amorphous C27Si73 (2.199 g/cm3); r²SCAN+rVV10 (remark: a learned potential made the glass); lattice vibrational entropy at 300 K: 1.92 k_B per atom; vibrational zero-point energy: 76.8 meV/atom
PdGaSb (space group P42/mmc); r²SCAN; convex hull distance ΔE_hull: 144 meV/atom; crystal binding energy relative to isolated atoms: 3.48 eV/atom; total density of states (TDOS) at EF: 0.37 per eV per atom; band-structure Sommerfeld coefficient γ_band: 2.58 mJ/(mol K²); density: 7.97 g/cc; heat of formation with spin-orbit effects included: -0.309 eV/atom
La6Co13Sn (space group I4/mcm); r²SCAN; convex hull distance ΔE_hull: 11 meV/atom; crystal binding energy relative to isolated atoms: 4.55 eV/atom; total density of states (TDOS) at EF: 0.62 per eV per atom; band-structure Sommerfeld coefficient γ_band: 29.2 mJ/(mol K²); density: 7.49 g/cc; heat of formation with spin-orbit effects included: -0.135 eV/atom
Sr2Rh3IrSn4 (space group P-4m2); r²SCAN; convex hull distance ΔE_hull: 12 meV/atom; crystal binding energy relative to isolated atoms: 4.64 eV/atom; total density of states (TDOS) at EF: 0.48 per eV per atom; band-structure Sommerfeld coefficient γ_band: 11.3 mJ/(mol K²); density: 8.63 g/cc; heat of formation with spin-orbit effects included: -0.629 eV/atom